Calculated properties

We ran DFT-r2SCAN on LaNi2BiSb [P4/nmm] and found that its unit cell volume (Z = 2) is 211.7 Å³.

When In2Ga3AlP6 [Pmm2] is calculated with PET-MAD-S 1.6 (machine-learned potential), the cell volume V (Z = 1) is 264.2 Å³.

When defect chalcopyrite ZnGa2S4 is calculated with r2SCAN0, the cell volume is 292.2 Å³ and the number of formula units Z is 2.

When MoWGe2Si2 [C2/m] is calculated with DFT-HSE06, the cell volume (12 atoms) is 169.0 Å³.

We ran DFT-r2SCAN on Ni2Au8Zn [C2/m] and found that its unit cell volume (22 atoms) is 350.9 Å³.

When ScTeSe [Cmcm] is calculated with r2SCAN+rVV10, the unit cell volume (12 atoms) is 317.9 Å³.

We ran DFT-PBEsol on CaPd2Ga2 [I4/mmm] and found that its volume of the unit cell (Z = 2) is 187.5 Å³.

We ran r2SCAN+rVV10 on SbBrF8 [Pcca] and found that its conventional cell volume (Z = 4) is 595.6 Å³ and its volume per atom is 14.89 Å³.

We ran DFT-PBEsol on Al6PAs5 [Pm] and found that its unit cell volume (12 atoms) is 269.9 Å³.

When TaMoSe4 [P-6m2] is calculated with optB86b-vdW, the unit cell volume is 127.0 Å³ and the number of atoms in the cell is 6.

When CaSiO3 [R-3c] is calculated with PBE+D3, the unit cell volume (hexagonal axes) is 418.8 Å³ and the number of atoms in the cell is 30.

When NbTiGeSi3 [C2] is calculated with DFT-PBE, the volume of the unit cell is 178.8 Å³ and the number of formula units Z is 2.

When SnCd3Se2Te2 [C2/m] is calculated with MACE-MPA-0 (machine-learned potential), the cell volume V is 436.6 Å³ and the number of atoms in the cell is 16.

We ran DFT-PBEsol on MgCdTe2 [Amm2] and found that its unit-cell volume is 538.7 Å³, its number of formula units Z is 4 and its volume per atom is 33.67 Å³.

When LiNpRh2 [P4/mmm] is calculated with DFT-r2SCAN, the cell volume V is 64.44 Å³ and the number of atoms in the cell is 4.

When V3CrB2 [Fmm2] is calculated with DFT-PBEsol, the volume of the conventional unit cell is 238.6 Å³ and the number of formula units Z is 4.

We ran r2SCAN+rVV10 on CsNi8Bi8 [P4/m] and found that its volume of the conventional unit cell is 401.7 Å³, its number of atoms in the cell is 17 and its volume per atom is 23.63 Å³.

When 3R-ZrCl2 [R3m] is calculated with rev-vdW-DF2, the unit cell volume (hexagonal axes, 9 atoms) is 190.0 Å³ and the volume per atom is 21.11 Å³.

When VFeC [P3m1] is calculated with revPBE, the unit cell volume (3 atoms) is 31.09 Å³.

When Y2NiRu3 [R-3m] is calculated with DFT-r2SCAN, the cell volume V (hexagonal axes) is 306.0 Å³ and the number of formula units Z is 3.

We ran DFT-r2SCAN on Cd5HgO6 [C2/m] and found that its unit cell volume (Z = 2) is 318.1 Å³.

When WMoCl6 [P-31m] is calculated with r2SCAN+U+rVV10, the volume of the conventional unit cell is 202.9 Å³ and the number of atoms in the cell is 8.

We ran DFT-PBEsol on CuCo2O4 [R3m] and found that its cell volume V (hexagonal axes) is 389.5 Å³ and its number of formula units Z is 6.

When InGa3As3Bi [Amm2] is calculated with DFT-PBEsol, the unit cell volume is 418.2 Å³ and the number of atoms in the cell is 16.

We ran rigid-ion Morse (force field) on TiSi2O6 [C2] and found that its conventional cell volume (18 atoms) is 258.4 Å³.

We ran r2SCAN+U on CrOsO4 [P21212] and found that its unit cell volume is 122.9 Å³, its number of formula units Z is 2 and its volume per atom is 10.24 Å³.

When C16H12N8Se2 [P-1] is calculated with rVV10, the unit cell volume is 400.1 Å³ and the number of formula units Z is 1.

We ran PET-OMat-S (machine-learned potential) on CuAgTl2Sn4P8 [C2] and found that its volume of the unit cell is 811.8 Å³, its number of formula units Z is 2 and its volume per atom is 25.37 Å³.

When Hf7CrZn4N4 [Cm] is calculated with DFT-r2SCAN, the unit-cell volume (32 atoms) is 480.2 Å³ and the volume per atom is 15.01 Å³.

When ZrSiC2 [P3m1] is calculated with DFT-PBEsol, the unit cell volume (Z = 3) is 157.5 Å³.

When Sn2SiSe4 [Cm] is calculated with DFT-r2SCAN, the volume of the conventional unit cell is 433.9 Å³ and the number of atoms in the cell is 14.

When U3B2N2 [P-6m2] is calculated with DFT-r2SCAN, the cell volume is 93.52 Å³ and the number of formula units Z is 1.